First-principles data

Calculations on monoclinic MgN6Sc3Zr2 [C2/m, No. 12] with r2SCAN meta-GGA yield a lowest of the three principal plasma energies of 3.97 eV, a median-to-maximum ratio of the plasma frequencies along the three principal axes of 0.95, a total solar absorptance of a smooth, flat surface of 59 %, a T_vis (daylight, 10 nm thick film) of 88 %, a quasi-static Q_LSPR (−ε1/ε2) at 633 nm of 0.00 and a reflectivity R(λ = 633 nm) of 12 %.

With DFT (PBEsol), we obtain for tetragonal Ag3GaIn8 [P422, No. 89] (wavelength: 633, thickness: 10) a lowest of the three principal plasma energies of 6.60 eV, a median-to-maximum ratio of the plasma frequencies along the three principal axes of 1, a reflectivity R(λ = 633 nm) of 86 %, a quasi-static Q_LSPR (−ε1/ε2) at 633 nm of 1.86, a CIELAB L* of 94 and an a* of 0.00.